First-principles data

Cu3Ti2O6 in C2/m
functional: r2SCAN
unit cell volume (22 atoms): 266.4 Å³

CoZn2In in Cmmm
functional: r2SCAN
unit cell volume: 1080 Å³
number of formula units Z: 16
volume per atom: 16.87 Å³

Ti3InN in Pm-3m
functional: PET-OMat-S+D3(BJ) (machine-learned potential)
volume of the conventional unit cell: 71.36 Å³
number of formula units Z: 1

ZnBe2S2Se in C222
functional: PBEsol
unit cell volume: 183.8 Å³
number of atoms in the cell: 12

RbMnVF6 in P312
functional: r2SCAN
volume of the conventional unit cell (Z = 1): 154.4 Å³

bismuth oxide in P-3m1
functional: SevenNet-0 (machine-learned potential)
cell volume: 78.43 Å³
number of formula units Z: 1

ZrMnAu2 in P6_3/mmc
functional: r2SCAN
unit cell volume: 151.1 Å³
number of formula units Z: 2
volume per atom: 18.89 Å³

MnCoSn4 in I422
functional: r2SCAN
remark: not the ground state; doubtful
volume of the conventional unit cell: 235.4 Å³
number of atoms in the cell: 12